Computed values

At the r²SCAN level, RbPbAsO4 (P21/m) shows an energy above the convex hull of 0.0 meV atom⁻¹, a cohesive energy per atom of 4.16 eV/atom, a calculated density of 5.25 g cm⁻³ and a ΔEf with SOC of -1.580 eV/atom. According to r²SCAN, the (311) BaNaB12 surface (Fm-3m) has a γ_surf of 2.0 J/m2. According to PBEsol, BiVTi2 (P4/mmm) has a softest optical mode frequency at q = 0 (negative if unstable) of 134.8 cm^-1. At the optB88-vdW level, Ti4S5Te3 (P3m1) (on the lattice of Sn4S5Te3) shows a computed energy gap of 0.0 eV. At the r²SCAN+U and HSE06 level, NiGeTaO6 (P42nm) (remark: signs depend on the cell's orientation) shows an e15 coefficient of 0.49 C/m2, an e31 coefficient of 0.19 C/m2 and an e33 coefficient of 0.13 C/m2. According to r²SCAN, AuAgZr (P21/m) has a 46 component of the elastic stiffness tensor in Voigt notation of 20.3 GPa. At the PBEsol level, La2YMg2 (I4/mmm) shows a logarithmic average phonon frequency ω_log of 8.5 meV, a London penetration depth λL in the clean limit of 76 nm, a ξ0 (clean limit) of 86 nm, a superconducting gap variation over the Fermi surface of 90 % and an electron–phonon coupling constant times mean square phonon energy of 84 meV². At the r²SCAN level, Zn3NiLa3 (Imm2) shows a spectral extent of optical hyperbolicity of 0.00 eV and an average interband dielectric loss factor ε″ over the 800–2500 nm band of 48. At the r²SCAN with HSE06 band edges level, a Ca antisite on the Al site (Ca_Al) in calcium monoaluminate (P21/m) (2e site (0.35, 0.25, 0.87)) (remark: further charges may be stable) shows a (0/−1) level relative to the valence band maximum of 1.61 eV and a (0/−1) level's depth below the conduction band minimum of 5.28 eV. According to r²SCAN, GeF3 (P42/mcm) has an energy spacing of the two uppermost valence bands of 0.44 eV. At the r²SCAN level, RhAlF6 (R-3) (temp. 600 K) shows a percentage ratio of third-order to harmonic forces under classical thermal sampling of 22, a 4ph percentage of the scattering rate of heat-carrying modes of 10 and a coherences' conductivity κC as a percentage of total lattice thermal conductivity of 6. According to HSE06, an Ag-for-Ti substitution (Ag_Ti) in gamma titanium monoaluminide (on 1 of 16 sublattice sites) has a N(E) within ~0.4 eV of EF of 0.565 states/eV per atom. At the r²SCAN+rVV10 level, RbP5 (Pmc21) shows an energy above the convex hull of 0.0 meV atom⁻¹, a cohesive energy per atom of 3.40 eV/atom and a calculated density of 2.64 g cm⁻³. At the r²SCAN shifted to the HSE06 gap level, Ca3P2F (C2/c) shows a computed E_onset − Eg of 0.29 eV, an optical absorption edge at 10 μm⁻¹ (direct transitions only) of 3.08 eV, an optical absorption coefficient for vertical transitions at a wavelength of 589 nm of 0.00 per μm and a photovoltaic efficiency limit of a 0.5 μm film from direct optical transitions of 14.6 %. At the r²SCAN+rVV10 level, CH4MoN2O4 (P2/c) shows an energy above the convex hull of 21 meV atom⁻¹, a cohesive energy per atom of 4.76 eV/atom and a calculated density of 2.86 g cm⁻³. At the r²SCAN level, In4Pt15Mn (P4/mmm) shows a main component Vzz of the EFG tensor at Mn of -0.35 ×10²¹ V/m², an EFG asymmetry (Mn) of 0.00, a Mn quadrupolar coupling magnitude of 2.82 MHz and a highest Mn NQR frequency of 0.847 MHz. According to r²SCAN, ZnCu3Ca2P4 (P-4m2) has a rigidity modulus of 40.8 GPa, a Young's modulus of 107 GPa, a Poisson coefficient of 0.31, a calculated density of 4.70 g cm⁻³, a bulk modulus under hydrostatic loading of 93.5 GPa and an A^U of 0.59. Experiment gives BaMnO3 (hexagonal, P63/mmc) an ordered moment of 3 μB (for Mn, 1.8 K). At the HSE06 level, barium manganese trioxide (Pm-3m) (remark: the magnetic order is undecided) shows a maximum atomic magnetic moment μ_max of 2.60 μB and a μ_0M_s of 0.00 T. According to HSE03, HgMn3Te4 (Pm) (remark: not the ground state) has a magnetic moment of 1.9 μB/atom. According to r²SCAN, EuBaNaSi3O9 (P212121) has an a-axis hole mass mh,a of 21 mₑ and a mh* (∥ b) of 31 mₑ. At the r²SCAN level, AlMg11Sr (C2/m) shows an E_form of 0.0 eV/atom. At the r²SCAN+U level, MnMgSi2O6 (C2/c) (temp. 600 K) shows a κ_lat of 2.7 W/m·K, a monoisotopic lattice thermal conductivity of 2.7 W/m·K, a κ_lat (grain size 100 nm) of 2.5 W/m·K, a lattice component of thermal diffusivity of 0.86 mm²/s, a volumetric heat capacity at constant volume of 3.17 MJ/(m³ K) and an anharmonic phonon linewidth as a percentage of phonon frequency (weighted by heat capacity) of 5.1. At the r²SCAN+U level, U3MnRb2O11 (R-3c) shows a Rb RMS displacement per axis at 0 K of 0.046 Å, a Mn RMS displacement per axis at 0 K of 0.046 Å, a U RMS displacement per axis at 0 K of 0.026 Å and an O RMS displacement per axis at 0 K of 0.061 Å. According to r²SCAN, AlLiCs2H6 (P-3m1) has an electron eff. mass (ab plane) of 0.43 mₑ and an electron effective mass along the c axis of 0.48 mₑ.